Compound; Symmetry; Case; Theory; 50% thermal conductivity accumulation frequency [cm^-1]; 90% thermal conductivity accumulation frequency [cm^-1]
Gd3Au3Bi4; I-43d; at 300 K; r²SCAN+rVV10; 22; 57
CsNa3Li12Ge4O16; I4/m; T = 300 K; DFT (r2SCAN); 44; 282
Zn2GaSbO6; R3; at 600 K; DFT (r2SCAN); 64; 211
CoAl4B2O10; P2_1/c; T = 600 K; r²SCAN+U; 117; 365
MnSn(BO3)2; R-3; T = 600 K; r²SCAN+U; 87; 219
Ca2HfSnO6; P2_1/c; T = 300 K; DFT (r2SCAN); 68; 214
Sr2Ti7O16; R-3; T = 300 K; DFT (r2SCAN); 82; 341
Sr3Cr2Ge3O12 garnet; -; T = 300 K; r²SCAN+U; 51; 140